1. orthorhombic FePtNi2 (Pmm2, No. 25): MACE-MPA-0 (machine-learned potential) conventional cell volume (Z = 2) 100.2 Å³
2. tetragonal Sr2ZnN2 (I4/mmm, No. 139): PBEsol volume of the conventional unit cell (10 atoms) 186.1 Å³
3. monoclinic AgTaO3 (silver tantalate) (C2/m, No. 12): MACE-MPA-0 (machine-learned potential) volume of the unit cell 602.1 Å³, number of atoms in the cell 40
4. cubic Co3RhAl4 (Im-3m, No. 229): r2SCAN unit cell volume 188.9 Å³, number of atoms in the cell 16, volume per atom 11.81 Å³
5. trigonal Al3Cu2 (P-3m1, No. 164): MACE-MPA-0 (machine-learned potential) unit-cell volume (Z = 1) 74.17 Å³, volume per atom 14.83 Å³
6. cubic VRuSi (F-43m, No. 216): LDA unit-cell volume 178.9 Å³, number of atoms in the cell 12
7. hexagonal Gd3AgSnS7 (P63, No. 173): r2SCAN unit cell volume (Z = 2) 529.4 Å³, volume per atom 22.06 Å³
8. triclinic K2SbCl6 (P-1, No. 2): HSEsol unit cell volume (18 atoms) 540.2 Å³
9. K2AgVS4 (Fddd): optB86b-vdW cell volume 1614 Å³, number of formula units Z 8, volume per atom 25.22 Å³
10. rhombohedral ordered GaAs0.8Sb0.2 (R3m, No. 160): GFN1-xTB (tight binding) volume of the conventional unit cell (hexagonal axes, 30 atoms) 752.2 Å³
11. monoclinic TlBaLaSc2Se2S4 (Cc, No. 9): r2SCAN unit cell volume (44 atoms) 1130 Å³, volume per atom 25.69 Å³
12. orthorhombic TaWRu (Amm2, No. 38): SevenNet-0 (machine-learned potential) conventional cell volume (12 atoms) 193.7 Å³
13. trigonal Ir2Ga2Ge (P-3m1, No. 164): r2SCAN unit cell volume 79.67 Å³, number of formula units Z 1, volume per atom 15.93 Å³
14. AlGa3Se6 (Cm): HSE06 unit cell volume 567.7 Å³, number of formula units Z 2
15. triclinic Ca2Ge2O6(O2) (P-1, No. 2): r2SCAN unit cell volume 974.9 Å³, number of atoms in the cell 72, volume per atom 13.54 Å³
16. rhombohedral Ba4PtO6 (R-3c, No. 167): SevenNet-l3i5 (machine-learned potential) unit cell volume (hexagonal axes, 66 atoms) 1205 Å³, volume per atom 18.25 Å³
17. orthorhombic NbWO4 (Cmmm, No. 65): OFR2 unit cell volume (Z = 2) 136.5 Å³
18. cubic ZrVCo4 (F-43m, No. 216): r2SCAN unit cell volume 312.7 Å³, number of formula units Z 4, volume per atom 13.03 Å³
19. monoclinic K2CdPbO4 (P2/m, No. 10): SevenNet-l3i5 (machine-learned potential) cell volume 129.3 Å³, number of atoms in the cell 8
20. orthorhombic AgNiF3 (Pnma, No. 62): r2SCAN+U volume of the conventional unit cell (Z = 4) 243.0 Å³
21. rhombohedral Cd5Hg3Se4Te4 (R3m, No. 160): r2SCAN unit cell volume (hexagonal axes) 1544 Å³, number of formula units Z 3
22. tetragonal Y2TaRu5Si2 (P4/mbm, No. 127): r2SCAN volume of the unit cell (Z = 2) 322.6 Å³, volume per atom 16.13 Å³
23. hexagonal InS (indium monosulfide) (P63/mmc, No. 194): PBE+D3(BJ) unit-cell volume (Z = 4) 211.3 Å³
24. monoclinic OsSbTe (P21/c, No. 14): r2SCAN+rVV10 unit cell volume (Z = 4) 269.2 Å³